DFT results

crystal & symmetry & case & functional & remark & result \\
\hline
Nb$_{4}$Ta$_{3}$W & P4/mmm & - & DFT (r2SCAN) & - & reflectance (λ = 450 nm) 51 %; reflectance (λ = 550 nm) 50 %; reflectance (λ = 633 nm) 50 %; reflectance (λ = 650 nm) 51 % \\
PaS$_{8}$Zr$_{4}$ & R$\bar{3}$m & - & DFT (r2SCAN) & - & volume 22 Å³ per atom \\
Ag2HgSiTe2Se2 & C2 & - & r2SCAN+rVV10 and r2SCAN & - & C$_{11}$ 44.4 GPa; C$_{12}$ 25.4 GPa; C$_{13}$ 22.8 GPa; C$_{22}$ 48.3 GPa; C$_{23}$ 33.7 GPa; C$_{33}$ 59.9 GPa \\
CaPdPt2O6 & Cmmm & (131) surface, ending in O over PdPt, from the bulk band edges & hybrid DFT (HSE06) & - & surface IP 5.3 eV \\
Ag$_{3}$Fe & Pm$\bar{3}$m & - & WC & not the ground state & lowest zone-center optical phonon frequency (negative if imaginary) 116.5 cm⁻¹ \\
SrCa3Al8 & R3m & (0001) surface, ending in Sr over Al & DFT (r2SCAN) & - & work function φ 2.3 eV \\
quartz-type AsBO$_{4}$ & - & mobile holes (h⁺) & HSE06 with spin–orbit coupling & The holes are so heavy that they may hop rather than move in bands, which the calculation assumes & Seebeck coefficient S at T = 600 K and doping concentration 1e+18 cm⁻³ 858 uV/K; Seebeck coefficient S at T = 600 K and doping concentration 1e+19 cm⁻³ 659 uV/K; Seebeck coefficient S at T = 600 K and doping concentration 1e+20 cm⁻³ 461 uV/K; Seebeck coefficient S at T = 600 K and doping concentration 1e+21 cm⁻³ 262 uV/K \\
Cd on CdZnTe2(001) & - & - & r2SCAN with HSE06 band edges & this method failed a lab check: a barrier's change between two contacts on one III–V crystal; this method failed a lab check: a barrier's change between two nitrides or other such compounds on Si or Ge & n-type Schottky barrier height 0.47 eV; p-type Schottky barrier height 1.01 eV \\
Yb2Si2O7 & C2/m & - & DFT (r2SCAN) & - & C$_{11}$ 314 GPa; C$_{12}$ 94.8 GPa; C$_{13}$ 115 GPa; C$_{22}$ 220 GPa; C$_{23}$ 130 GPa; C$_{33}$ 214 GPa \\
Ga$_{3}$PdRh$_{2}$ & P4/mmm & - & DFT (r2SCAN) & - & volume 14 Å³ per atom \\
Ba$_{2}$S$_{5}$TeZn & Cmc2$_{1}$ & - & r2SCAN+rVV10 & - & hole mass along the a-axis 0.72 mₑ; m$_{h}$* along c 0.81 mₑ; m$_{h}$* along b 1.8 mₑ \\
interface of Si$_{0.15625}$Ge$_{0.84375}$ with Si$_{0.03125}$Ge$_{0.96875}$, pseudomorphic on Si$_{0.15625}$Ge$_{0.84375}$(001) & - & - & HSE06 with spin–orbit coupling & - & band offset CBM(Si$_{0.03125}$Ge$_{0.96875}$) − CBM(Si$_{0.15625}$Ge$_{0.84375}$) -0.032 eV; band offset VBM(Si$_{0.15625}$Ge$_{0.84375}$) − VBM(Si$_{0.03125}$Ge$_{0.96875}$) -0.128 eV; calculated E$_{g}$(Si$_{0.15625}$Ge$_{0.84375}$) 0.903 eV; calculated E$_{g}$(Si$_{0.03125}$Ge$_{0.96875}$) 0.743 eV \\